Compound  Symmetry  System  Method  Remark  Result
NaSrBO3  P21/c  -  r²SCAN  -  B rms displacement from equilibrium along a, ⟨u_a²⟩^(1/2), at 298 K 0.077 Å; square root of the b-axis mean-square displacement of B at 298 K 0.080 Å; rms vibrational amplitude of boron in the c direction at 298 K 0.078 Å; O rms displacement from equilibrium along a, ⟨u_a²⟩^(1/2), at 298 K 0.092 Å; square root of the b-axis mean-square displacement of O at 298 K 0.095 Å; rms vibrational amplitude of oxygen in the c direction at 298 K 0.111 Å
NbSe2Cl2  P-1  at 600 kelvin  r²SCAN+rVV10  -  frequency ω at which the normalized cumulative κ_L of 100 nm grains reaches 50% 45 1/cm; frequency ω at which the normalized cumulative κ_L of 100 nm grains reaches 90% 87 1/cm
HgCdO2  R-3m  La on Hg's site  HSE06  -  donor level (+/0) above E_v 1.68 eV; donor level (+/0) below E_c 0.24 eV
NbPtAu  Cmcm  -  r²SCAN  -  C11 383 GPa; C12 166 GPa; C13 118 GPa; C22 344 GPa; C23 154 GPa; C33 394 GPa
AcNiIrO6  P312  -  r²SCAN+U  -  effective mass of electrons 2.50 m₀
SbSBr (antimony sulfobromide)  Pnma  -  r²SCAN+rVV10 and r²SCAN  -  effective LO phonon energy ħω_LO 18 meV
epsilon1-Cu3Ge  Pmmn  -  r²SCAN  -  total magnetic moment per atom 0.0 μB per atom
Ti3Cd2  R-3m  -  PET-OMat-S (machine-learned potential)  -  softest optical mode frequency at q = 0 (negative if unstable) 97.68 1/cm
ZnZrF6 (zinc hexafluorozirconate)  R-3  -  r²SCAN  without LO-TO splitting  highest-frequency Γ mode without LO–TO splitting 642 1/cm
Lu2NiIrAl4  Amm2  -1.5% biaxial strain in the (010) plane  r²SCAN  -  V/N 17 Å³/atom
Mg3Y3IrPt2  P31m  neutral Ir interstitial, 27-atom cell, from the pure elements  PBEsol  -  formation energy E_f 1.8 eV
Nb7Fe8Sb8  F-43m  double counting: fixed, bands: pbesol, kelvin: 600  PBEsol+DMFT at 600 K with a fixed double counting, paramagnetic  -  DMFT spectral gap in the paramagnetic state 0.0 eV; DMFT mass enhancement 1/Z 1.74; Sommerfeld constant per formula unit calculated within DMFT 60.4 mJ/(mol K²); largest screened local moment along one axis from paramagnetic DMFT 0.59 μB; largest equal-time local moment along one axis in DMFT 1.81 μB
Hf2GaSb3  P-4m2  -  r²SCAN  -  softest optical mode frequency at q = 0 (negative if unstable) 76.37 1/cm
FeGaGe  Fddd  -  r²SCAN  -  V/N 14 Å³/atom
Fe3Pt12Cu  P4/mmm  -  r²SCAN  -  DOS(E_F) 0.71 per eV per atom
MnCo2Ga8  Cmmm  -  r²SCAN  -  logarithmic volume derivative of the magnetic moment 1.71; bulk modulus 88.3 GPa
YZr4O9  P1  -  r²SCAN  -  E_VBM − E_VBM(opposite spin) 4.14 eV; energy of the other spin channel's band edge above the conduction band minimum 0.06 eV
Li2CdZnP2  R3m  -  r²SCAN  -  electron density-of-states effective mass 0.15 m₀; effective density of states in the conduction band at room temperature 1.5e+18 per cm³; energy separation to the next conduction band 0.86 eV; hole effective mass 0.42 m₀; effective hole mass for density of states calculations 1.1 m₀; N_V (300 K) 2.9e+19 per cm³
C4H6CaN6O8P2  P21/c  -  r²SCAN+rVV10 shifted to the HSE06 gap  -  index of refraction at 589 nm along a principal axis tilted 47° from a 1.60; n (E ∥ b, λ = 589 nm) 1.60; refractive index at 589 nm at 14° to the c axis 1.70
AlGeO3  P-31m  N on the O site (N(O)), at the allowed chemical potentials that minimize its formation energy  r²SCAN with HSE06 band edges  -  formation energy at the VBM for charge state 0 3.10 eV; formation energy at the VBM for charge state -1 5.55 eV
LiHgSeI  R3m  -  r²SCAN-L  -  V/N 31 Å³/atom
Mo3S4 deposited on SiGe (110)  -  -  r²SCAN with HSE06 band edges  this method failed its lab check  barrier height Φ_Bn 0.55 eV; barrier height Φ_Bp 0.48 eV
(1 0 0)-oriented RhPd3 surface  I4/mmm  slab thickness = 3.9 Å  PBEsol  -  mean NN distance 2.614 Å; separation of the film's two opposite outermost atomic planes 2.174 Å; minimum distance between any two atoms 2.611 Å
LuNi2Si2  I4/mmm  -  PET-OMat-S (machine-learned potential)  without LO-TO splitting  highest-frequency Γ mode without LO–TO splitting 435 1/cm